r2SCAN gives LiLa2Ni4Si3 (P-4m2) an interband part of Im ε(ω) at a photon energy of 0.5 eV of 76, an interband part of Im ε(ω) at a photon energy of 0.75 eV of 44, an interband part of Im ε(ω) at a photon energy of 1 eV of 25, an interband part of Im ε(ω) at a photon energy of 1.25 eV of 20, an interband part of Im ε(ω) at a photon energy of 1.5 eV of 17 and an interband part of Im ε(ω) at a photon energy of 2 eV of 16.
r2SCAN predicts that orthorhombic Ag₃Ga (No. 59) has an interband part of Im ε(ω) at a photon energy of 0.5 eV of 55, an interband part of Im ε(ω) at a photon energy of 0.75 eV of 49, an interband part of Im ε(ω) at a photon energy of 1 eV of 30, an interband part of Im ε(ω) at a photon energy of 1.25 eV of 18, an interband part of Im ε(ω) at a photon energy of 1.5 eV of 11 and an interband part of Im ε(ω) at a photon energy of 2 eV of 7.6.